First-principles data

With r2SCAN+rVV10, we obtain for Hg5ZnSe2Te4 in No. 156 an average volume per atom of 31.7 A^3/atom.